Pd2AuF11 [Ibam, orthorhombic] by r2SCAN+rVV10 → ⟨V_Bader⟩(Pd) 10.6 Å3, ⟨V_Bader⟩(Au) 20.0 Å3, ⟨V_Bader⟩(F) 14.7 Å3
Mg2CdN2 [I4/mmm] by r²SCAN → cell volume per atom 17.3 Å³ per atom
EuSnTeO6 [P312, trigonal] by r²SCAN → abs(m_spin) on Eu (SOC) 6.56 Bohr magnetons
Rh2SbO6 [P42/mnm, tetragonal] by r²SCAN → worst-axis ρ_0λ 164 ×10⁻¹⁶ Ω m², current spin polarisation P -94 %
chalcopyrite zinc tin nitride [I-42d, tetragonal] by r²SCAN → Fröhlich coupling constant α for electrons 0.154, e⁻ polaron binding energy 11 meV, electron effective mass including polaronic renormalisation 0.060 mₑ, Fröhlich electron-phonon coupling parameter for holes 0.636, E_bind of the hole polaron 47 meV, polaron-renormalized hole effective mass 1.2 mₑ
Sc3Ni2IrAl3 [P-62m, hexagonal] by r²SCAN → intraband plasma frequency 3.59 eV, root-mean-square Fermi velocity 3.26 ×10⁵ m/s, figure of merit ρ_0λ 13.3 ×10⁻¹⁶ Ω m², plasma frequency along the direction where it is lowest 2.40 eV, maximum plasma frequency 5.21 eV, ρλ along the most favorable axis 6.63 ×10⁻¹⁶ Ω m²
Sr2Au3In2 [Cmcm, orthorhombic] by r²SCAN → stiffness coefficient c11 88.6 GPa, stiffness coefficient c12 42.4 GPa, stiffness coefficient c13 52.4 GPa, stiffness coefficient c22 105 GPa, stiffness coefficient c23 43.1 GPa, stiffness coefficient c33 85.0 GPa
LaAg2HgSi [I4mm, tetragonal] by PBEsol → cell volume per atom 21.2 Å³ per atom